DFT results

Compound & Space group & Case & Method & Remark & Result \\
\hline
NaHSe & P21/m & - & DFT-LDA & - & lowest optical-branch frequency at the BZ center (negative for an imaginary mode) 48.70 cm^-1; average ε∞ 4.353; long-wavelength index of refraction (isotropic average) 2.086 \\
monoclinic C₂H₆Zn & P2₁/c & at 1 GPa & HSE06+BSE & - & lowest direct exciton binding energy 1.221 eV; lowest bright exciton energy 4.850 eV; refractive index n at 589 nm with electron-hole interaction 1.923 \\
La3YbO4Se3 & Amm2 & - & HSE06 hybrid DFT & - & calculated lowest direct bandgap 1.78 eV \\
tetragonal GaSc₈S₄ & I4/m & - & r2SCAN meta-GGA & - & ε2^inter(3 eV) 8.7; ε2^inter(5 eV) 5.3 \\
triclinic ScPSe₂S₂ & P1̄ & - & r2SCAN+rVV10 & - & mdh* 3.2 m_e; VB effective density of states at 300 K 1.4e+20 cm⁻³; energy spacing of the two uppermost valence bands 0.14 eV \\
TmY2N3 & P-3m1 & - & r2SCAN meta-GGA & - & hole effective mass mh* in the (001) plane 0.50 m_e; effective mass of holes in the c direction 0.51 m_e \\
K2Ce(PO4)2 & P21/c & - & r2SCAN meta-GGA & - & distance between the nearest phosphorus and oxygen atoms 1.54 Å; distance between the nearest cerium and oxygen atoms 2.33 Å; distance between the nearest potassium and oxygen atoms 2.65 Å \\
Ta2Nb2Mo3 & R-3m & - & r2SCAN meta-GGA & - & σ_abs/V for a small spherical nanoparticle in water at λ = 400–700 nm 11 μm²/μm³; σ_abs/V for a small spherical nanoparticle in water at λ = 700–1350 nm 4.0 μm²/μm³ \\
CoPdPt2O6 & Cmmm & - & HSE06 hybrid DFT & - & magnitude of the largest Co magnetic moment within atomic spheres 2.68 Bohr magnetons \\
Ba2NiAl & R3m & on the lattice of Ba2PtAl & r2SCAN meta-GGA & - & mean distance to the closest neighbouring atom 2.974 Å; ⟨d⟩ from the Ni site to its 3 NNs 2.561 Å \\
Ti4BiN2S & P-6m2 & Zr substituting for Ti (site 1 of 2), 1 in 16 & HSE06 hybrid DFT & - & ΔE_sub 0.03 eV \\
In3AlP4 & P-43m & In on Al's site, in the growth that favours it most & r2SCAN with HSE06 band edges & - & defect formation energy at the valence band maximum (q = 0) -0.07 eV \\
Ba2SrZn9 & R-3m & - & r2SCAN meta-GGA & - & average QTAIM atomic volume of Ba 28.6 Å^3; average QTAIM atomic volume of Sr 21.6 Å^3; average QTAIM atomic volume of Zn 21.1 Å^3 \\
orthorhombic Y₃O₂F₅ & Pnma & - & r2SCAN meta-GGA & - & formation enthalpy -4.33 eV per atom \\
orthorhombic CuW₄MoTa₆ & Imm2 & - & GGA-PBEsol & - & D(E) averaged from about 0.4 eV below to about 0.4 eV above EF 0.723 states/eV per atom \\
tetragonal SnRhSr & P4/nmm & +1% [110] uniaxial strain & r2SCAN meta-GGA & - & lowest optical-branch frequency at the BZ center (negative for an imaginary mode) 77.78 cm^-1 \\
hexagonal AuYO₂ & P6₃/mmc & - & r2SCAN shifted to the HSE06 gap & - & energy at which direct absorption first reaches 1 per micrometre 3.65 eV; calculated E_onset − Eg 0.00 eV; energy at which direct absorption first reaches 10 per micrometre 3.72 eV; direct absorption coefficient at 589 nm 0.00 per μm; η_max of an ideal 0.5 μm thick solar cell (direct transitions only) 0.7 % \\
monoclinic BaP₃ & C2/m & N atom occupying a P lattice site, 8j, frac. coords. 0.08 0.27 0.71 & r2SCAN+rVV10 with HSE06 band edges & - & PL FWHM (300 K, electron capture, initial charge +1) 0.34 eV \\
cubic potassium tantalate & - & +3.6% [001]/[110] shear strain & HSEsol & - & lowest optical-branch frequency at the BZ center (negative for an imaginary mode) 58.03 cm^-1 \\
orthorhombic Al₃Ni₅ & Cmmm & - & EAM (force field) & - & volume 11.2 A^3/atom \\
orthorhombic Ga₅ZnHf₂ & Cmmm & - & PET-MAD-S 1.6 (machine-learned potential) & - & lowest optical-branch frequency at the BZ center (negative for an imaginary mode) -66.14 cm^-1 \\
MgNi2O3 & C2/m & - & vdW-DF-cx & doubtful: it includes the strain energy of another functional's geometry & energy per atom referenced to the Immm atomic arrangement 4.634 meV per atom \\
hexagonal In₂Ni₃Mg & P6/mmm & - & r2SCAN meta-GGA & - & CIELAB lightness L* 76; CIE 1976 a* coordinate 3; b* value 6; CIELAB chroma 7 \\
orthorhombic MoTi₃N₂ & Imm2 & - & PET-OMat-S (machine-learned potential) & - & lowest optical-branch frequency at the BZ center (negative for an imaginary mode) 159.2 cm^-1 \\